NaGa4I5 (space group I4/m, tetragonal) by r2SCAN+rVV10 => cell volume V (20 atoms) 683.4 Å³
SnGeO4 (space group Cmmm, orthorhombic) by DFT (PBE) => conventional cell volume 133.2 Å³, number of formula units Z 2, volume per atom 11.10 Å³
Au4InP (space group F-43m, cubic) by MACE-MPA-0 (machine-learned potential) => volume of the conventional unit cell 483.4 Å³, number of formula units Z 4
LiB2PS2 (space group I-4m2) by r2SCAN+rVV10 => cell volume V 164.5 Å³, number of formula units Z 2
Ta3Mo5 (space group Pmmm, orthorhombic) by DFT (r2SCAN) => unit-cell volume 131.7 Å³, number of atoms in the cell 8
CuGa (space group Pnma, orthorhombic) by DFT (r2SCAN) => unit cell volume 109.9 Å³, number of atoms in the cell 8, volume per atom 13.74 Å³
NaKAuAs (space group Ama2, orthorhombic) by DFT (r2SCAN) => volume of the unit cell 422.1 Å³, number of atoms in the cell 16, volume per atom 26.38 Å³
YHfNi2As2 (space group P63/mmc, hexagonal) by DFT (r2SCAN) => cell volume V 202.2 Å³, number of atoms in the cell 12
Cd3SSe2 (space group P-3m1, trigonal) by DFT-LDA => cell volume V (6 atoms) 126.5 Å³
Ag3RuCl6 (space group Pna21, orthorhombic) by r2SCAN+rVV10 => volume of the unit cell 872.8 Å³, number of formula units Z 4
β-GaSe (space group P63/mmc) by rev-vdW-DF2 => unit cell volume 200.2 Å³, number of atoms in the cell 8
VW2AlC2 (space group P63/mmc, hexagonal) by DFT (r2SCAN) => unit cell volume 141.2 Å³, number of atoms in the cell 12
K3SiO3(NH2) (space group P-1, triclinic) by DFT (r2SCAN) => unit cell volume 281.6 Å³, number of atoms in the cell 20, volume per atom 14.08 Å³
ZrSi2N4 (space group R3m, rhombohedral) by PET-MAD-S 1.6 (machine-learned potential) => volume of the conventional unit cell (hexagonal axes) 441.0 Å³, number of formula units Z 6, volume per atom 10.50 Å³
RbKCo2F8 (space group Pmmn) by PBE+U => unit-cell volume (24 atoms) 367.0 Å³
TaPTe (space group C2/m, monoclinic) by SG4 => cell volume (Z = 4) 227.5 Å³
HfNF (space group P21/c, monoclinic) by DFT (PBEsol) => unit cell volume 147.5 Å³, number of atoms in the cell 12
RhCo3Al4 (space group P4/mmm, tetragonal) by MACE-MPA-0 (machine-learned potential) => volume of the unit cell 96.70 Å³, number of atoms in the cell 8
CaCu3Tc4O12 (space group Im-3) by r2SCAN+U+rVV10 => volume of the conventional unit cell (40 atoms) 418.0 Å³
Sc2InAl2N5 (space group C2/m, monoclinic) by PET-OMat-S (machine-learned potential) => unit-cell volume (40 atoms) 424.6 Å³
Ta3Nb5N8 (space group P3m1) by MACE-MPA-0 (machine-learned potential) => unit-cell volume (16 atoms) 174.5 Å³
RhNi4 (space group I4/mmm, tetragonal) by DFT-LDA => cell volume 108.0 Å³, number of atoms in the cell 10
CsAsO2 (space group Pbcm) by r2SCAN+rVV10 => volume of the unit cell (16 atoms) 343.2 Å³
Sn8WO12(SO4)7 (space group C2, monoclinic) by r2SCANh => unit cell volume (Z = 2) 1509 Å³